Computed values

Within PBEsol + SOC, TaB2 [I41/amd] is found to have an electron-phonon resistivity at 300 K of 8.9 micro-ohm cm. Measurements on TaB2 (P6/mmm) find a resistivity of 14 μΩ cm (298 K, probably sintered sample).

Within LDA, a neutral Mo interstitial in MoPd12 [Im-3] (26 atoms/cell) is found to have a DOS within ~0.4 eV of E_F of 1.028 states/eV per atom.

CaHfSi2O7 [C2] (at a temperature of 300 K) was studied in r2SCAN, where its third- to second-order force ratio F_3/F_2 in percent at classical thermal displacements equals 13, its Γ_4ph as a percentage of Γ_total for heat-carrying phonons equals 21 and its percentage contribution of tunneling to thermal conductivity equals 13.

NaCrP2O7 [C2] was studied in r²SCAN+U, where its net spin moment equals 0.00 Bohr magnetons per atom.

CaMgIrGe2 [I-4m2] was studied in r2SCAN, where its average volume per atom equals 18.9 Å³/atom.

Within r2SCAN, Sc2MnPdC [P4/mmm] is found to have an Im ε_inter at ħω = 3 eV of 11 and an Im ε_inter at ħω = 5 eV of 7.0.

Within r2SCAN, Cu5As [P-62m] is found to have an avg. Bader vol. (Cu) of 11.5 Å^3 and an avg. Bader vol. (As) of 16.1 Å^3.

Sm4RhSn4 [Pnma] was studied in r2SCAN, where its heat of formation equals -0.82 eV atom⁻¹.